First-principles data

| formula | symmetry | theory | result |
|---|---|---|---|
| CoVO(AsO4) | C2/c | DFT-HSE06 | calculated Eg (direct) 2.78 eV; ρ_calc 4.66 g/cm3 |
| RaSrCrSbO6 | F-43m | DFT-r2SCAN | ρ_calc 7.45 g/cm3; cohesion energy 5.09 eV/atom |